Computed values

1. CdCoSe2 (P-4m2): optB88-vdW (remark: not the ground state) net magnetic moment 2.94 μB per formula unit
2. tetragonal ZnAl2GeP4 (P-42m): r2SCANh net magnetic moment 0.00 μB per formula unit
3. Cr3GeB4 (P-6m2): r2SCAN magnetic moment 0.00 μB/formula unit
4. RbCuHfTe3 (Cmcm): HSE06 magnetic moment 0.00 μB per formula unit
5. monoclinic Mn2SiGe (P21): LDA+SOC total spin moment 1.97 μB per formula unit
6. orthorhombic Y3ScSi3 (Pnma): r2SCAN (remark: the magnetic order is undecided) magnetic moment per formula unit 1.25 μB
7. UOS (P4/nmm): PBE net moment per formula unit 1.97 μB
8. orthorhombic Eu3Sb4S9 (Pnma): HSE06+D3 magnetic moment 21.00 μB per formula unit
9. rhombohedral RbFe(CN)3 (R3m): r2SCAN total magnetic moment 0.00 μB per formula unit
10. orthorhombic Y3AgZn (Cmcm): r2SCAN total magnetic moment per formula unit 0.00 μB
11. tetragonal NpAsTe (P4/nmm): HSE06 (remark: other calculations of this phase find no net moment) magnetic moment 3.47 μB per formula unit
12. rhombohedral cesium calcium chloride (CsCaCl3) (R-3): r2SCAN+rVV10 total spin moment per formula unit 0.00 μB
13. hexagonal Ta2VMn3 (P63/mmc): r2SCAN (remark: doubtful; other calculations of this phase find no net moment) total magnetic moment 4.16 μB per formula unit
14. YC2 (P42/mnm): PBE magnetic moment per formula unit 0.00 μB
15. orthorhombic Zr6Fe2Zn (Immm): r2SCAN magnetic moment 0.00 μB/formula unit
16. monoclinic Na2FeAlSi4O12 (C2): r2SCAN+U net moment 0.00 μB/formula unit
17. hexagonal PtCo2Cu3 (P-6m2): r2SCAN (remark: another spin order may be lower) magnetic moment 3.74 μB/formula unit
18. orthorhombic ZrCrB4 (Cmmm): PBE total spin moment per formula unit 0.00 μB
19. orthorhombic Ca3Ni5Ga (I212121): r2SCAN net magnetic moment 0.00 μB per formula unit
20. orthorhombic Y2AlGe3 (Pnma): PBEsol total magnetic moment per formula unit 0.00 μB
21. rhombohedral Sn3(PO4)F3 (R3): r2SCAN+rVV10 total spin moment per formula unit 0.00 μB
22. LaTiVO6 (P4mm): r2SCAN magnetic moment per formula unit 0.00 μB
23. cubic NaLiGaSb (F-43m): HSE06 magnetic moment 0.00 μB per formula unit
24. monoclinic Ag2VCrO4 (P2/c): PBE+U net moment 0.00 μB/formula unit
25. monoclinic Sr3CaN2I2 (Cm): r2SCAN net magnetic moment 0.00 μB per formula unit
26. Hf2IrGe (Cm): r2SCAN net moment 0.00 μB/formula unit
27. hexagonal CaTiN2 (P63/mmc): r2SCAN+rVV10 total magnetic moment 0.00 μB per formula unit
28. trigonal Ge2Br (P-3m1): r2SCAN+D4 net moment 0.00 μB/formula unit
29. wolframite-type manganese molybdate (P2/c): r2SCAN magnetic moment per formula unit 0.00 μB
30. orthorhombic Mn2ClF3 (Imm2): r2SCAN+U magnetic moment 0.00 μB per formula unit
31. K2Au2PuTe4 (C2/m): r2SCAN+rVV10 total magnetic moment 0.00 μB/formula unit
32. CoPt14Zn (Amm2): r2SCAN total magnetic moment 0.00 μB per formula unit